{"compound": "tetragonal CuZrSc2", "space_group": "P4/mmm", "method": "DFT (r2SCAN)", "cell volume per atom [Å³ per atom]": 20.4}
{"compound": "monoclinic GaSc4TeSe2", "space_group": "P2/m", "method": "DFT (r2SCAN)", "theoretical bandgap [eV]": 0.00}
{"compound": "orthorhombic AuZrHfN", "space_group": "Cmcm", "method": "DFT (r2SCAN)", "NN Hf–N separation [Å]": 2.21, "NN Zr–N separation [Å]": 2.26, "shortest Au–Au distance [Å]": 2.77}
{"compound": "orthorhombic ZnSiN2", "method": "DFT (r2SCAN)", "average static dielectric constant": 9.3, "average polar optical phonon (POP) energy [meV]": 94, "average phonon energy ⟨ħω⟩ [meV]": 62}